| formula | space group | functional | remark | result |
|---|---|---|---|---|
| Ba2CuO2Se | P4/mmm | DFT (r2SCAN) | - | net magnetic moment per formula unit 0.00 μB |
| LuMn2Si2 | I4/mmm | optB88-vdW+U | other calculations of this phase find no net moment | net moment 3.27 μB per formula unit |
| tetragonal Ba3Cu2O6 | I4/mmm, #139 | DFT (r2SCAN) | - | magnetic moment 0.00 μB per formula unit |
| MgCu7Al5 | Imm2 | DFT (r2SCAN) | - | net moment 0.00 μB/formula unit |
| Ca7PbSe6S2 | P4/mmm | r2SCAN+rVV10 | - | total magnetic moment per formula unit 0.00 μB |
| monoclinic S5Sc8Si4 | C2/m, #12 | DFT (r2SCAN) | - | net magnetic moment 0.00 μB/formula unit |
| rhombohedral NiPd | R-3m, #166 | DFT (r2SCAN) | - | net moment 1.2 μB/formula unit |
| tetragonal CoLaPdSi2 | I-4m2, #119 | DFT-PBE | other calculations of this phase find no net moment | net magnetic moment 1.15 μB per formula unit |
| monoclinic MgP2Se6Ti | C2, #5 | r2SCAN+D3(BJ) | not the ground state | magnetic moment per formula unit 1.87 μB |
| orthorhombic Fe2MnNi9 | Cmmm, #65 | DFT-PBE | another spin order may be lower | net moment 14.53 μB/formula unit |
| V4Cr2Mn3 | P-3m1 | DFT (r2SCAN) | - | magnetic moment 0.00 μB/formula unit |
| rhombohedral FeLa2LiO6 | R-3, #148 | DFT (r2SCAN) | not the ground state | magnetic moment 3.0 μB/formula unit |